First-principles data

When TiNbSn in P63/mmc is calculated with r²SCAN, the total spin moment is 0.9 μB/formula unit. When LiCaAlN2 in P21/c is calculated with r²SCAN, the magnetic moment is 0.00 μB per formula unit. We ran r2SCAN+D4 on CdO$_2$H$_2$ in P31m, no. 157 and found that its total spin moment per formula unit is 0.00 μB. We ran r²SCAN on MoCr$_5$ZrP$_4$ in Amm2, no. 38 (remark: doubtful: it relaxed to a cell whose proportions differ from the given one's by over 8%; another spin order may be lower) and found that its magnetic moment is 10.05 μB/formula unit. We ran v2-sregTM on Ru$_2$EuSi$_2$ in I4/mmm, no. 139 and found that its total magnetic moment is 6.89 μB/formula unit. We ran LDA on Co4AgSb12 in Im-3 and found that its net magnetisation per formula unit is 0.00 μB. When FeNi$_2$Li$_3$O$_6$ in C2/m, no. 12 is calculated with r²SCAN (remark: the magnetic order is undecided), the total magnetic moment is 0.00 μB/formula unit. We ran PW91 on Sr2HfMnO6 in P4/mmm (remark: not the ground state) and found that its net moment is 3.01 μB/formula unit. When MnFeB8 in P2/m is calculated with LDA, the net moment per formula unit is 0.43 μB. When UNaO$_3$ in Pm$\bar{3}$m, no. 221 is calculated with WC (remark: another spin order may be lower), the magnetic moment per formula unit is 1.0 μB. When Mn2Sb2O7 in Fd-3m is calculated with r2SCAN+U, the magnetic moment per formula unit is 0.00 μB. When Ni$_5$Fe in P4/mmm, no. 123 is calculated with GGA-PBEsol (remark: another spin order may be lower), the total spin moment is 5.67 μB/formula unit.